Calculated properties

* Ba6MgAg2 (Immm): r2SCAN meta-GGA mean Bader basin volume (Ba) 42.3 Å³, mean Bader basin volume (Mg) 64.6 Å³, mean Bader basin volume (Ag) 44.9 Å³
* tetragonal KRu$_{2}$P$_{2}$ (I4/mmm, #139): r2SCAN meta-GGA mean Bader basin volume (K) 20.6 Å³, mean Bader basin volume (Ru) 17.9 Å³, mean Bader basin volume (P) 22.4 Å³
* cubic Ce$_{3}$Al (Pm-3m, #221): r2SCAN meta-GGA mean Bader basin volume (Ce) 25.8 Å³, mean Bader basin volume (Al) 29.3 Å³
* Ni5GaSe8 (F-43m): r2SCAN meta-GGA mean Bader basin volume (Ni) 11.5 Å³, mean Bader basin volume (Ga) 14.8 Å³, mean Bader basin volume (Se) 23.9 Å³
* rhombohedral Pd$_{12}$Au$_{6}$In (R-3, #148): r2SCAN meta-GGA mean Bader basin volume (Pd) 15.4 Å³, mean Bader basin volume (Au) 17.2 Å³, mean Bader basin volume (In) 14.3 Å³
* FrTl5Br6 (C2/m): r²SCAN+rVV10 mean Bader basin volume (Fr) 43.4 Å³, mean Bader basin volume (Tl) 33.7 Å³, mean Bader basin volume (Br) 40.3 Å³
* triclinic Sc$_{12}$Os$_{3}$Br$_{16}$ (P-1, #2): r²SCAN+rVV10 mean Bader basin volume (Sc) 11.5 Å³, mean Bader basin volume (Os) 31.2 Å³, mean Bader basin volume (Br) 37.8 Å³
* orthorhombic Tl$_{3}$FeCl$_{6}$ (Cmc2$_{1}$, #36): r²SCAN+U+rVV10 mean Bader basin volume (Tl) 32.7 Å³, mean Bader basin volume (Fe) 11.3 Å³, mean Bader basin volume (Cl) 33.8 Å³